Calculated properties

We ran DFT (r2SCAN) on tetragonal RbFeCrSe<sub>2</sub> [I-4m2, #119] (remark: the magnetic order is undecided) and found that its maximum local magnetic moment is 3.53 Bohr magnetons, its volume magnetization μ<sub>0M</sub> is 0.10 T and its energy by which FM order is favored over the best competing order is -427 meV per magnetic atom. We ran DFT (PBE) on U2CrMn3 [Ama2] and found that its maximum local magnetic moment is 0.59 Bohr magnetons, its volume magnetization μ<sub>0M</sub> is 0.05 T, its absolute value of the spin polarization at E<sub>F</sub> is 11 % and its energy by which FM order is favored over the best competing order is 6 meV per magnetic atom. We ran DFT (r2SCAN) on orthorhombic BaCuFeS<sub>3</sub> [Ama2, #40] and found that its maximum local magnetic moment is 3.03 Bohr magnetons, its volume magnetization μ<sub>0M</sub> is 0.00 T and its energy by which FM order is favored over the best competing order is -357 meV per magnetic atom. We ran DFT (r2SCAN) on MnCo2N [C2] (remark: the magnetic order is undecided) and found that its maximum local magnetic moment is 2.77 Bohr magnetons, its volume magnetization μ<sub>0M</sub> is 1.63 T, its absolute value of the spin polarization at E<sub>F</sub> is 43 % and its energy by which FM order is favored over the best competing order is 1 meV per magnetic atom. When cubic V<sub>6</sub>NiGa [Pm-3, #200] is calculated with r2SCAN+rVV10, the maximum local magnetic moment is 0.31 Bohr magnetons, the volume magnetization μ<sub>0M</sub> is 0.32 T, the absolute value of the spin polarization at E<sub>F</sub> is 39 % and the energy by which FM order is favored over the best competing order is 9 meV per magnetic atom. We ran DFT (r2SCAN) on monoclinic Eu<sub>3</sub>MgSi<sub>2</sub>O<sub>8</sub> [P2<sub>1</sub>/c, #14] and found that its maximum local magnetic moment is 6.70 Bohr magnetons, its volume magnetization μ<sub>0M</sub> is 1.22 T, its absolute value of the spin polarization at E<sub>F</sub> is 91 % and its energy by which FM order is favored over the best competing order is 7 meV per magnetic atom. We ran DFT (r2SCAN) on tetragonal LaMoAsH [P4/nmm, #129] and found that its maximum local magnetic moment is 0.50 Bohr magnetons, its volume magnetization μ<sub>0M</sub> is 0.00 T, its absolute value of the spin polarization at E<sub>F</sub> is 0.0 % and its energy by which FM order is favored over the best competing order is -11.1 meV per magnetic atom. We ran DFT (r2SCAN) on tetragonal La<sub>2</sub>FeSb<sub>4</sub> [P-4m2, #115] and found that its maximum local magnetic moment is 2.84 Bohr magnetons, its volume magnetization μ<sub>0M</sub> is 0.00 T and its absolute value of the spin polarization at E<sub>F</sub> is 0.0 %.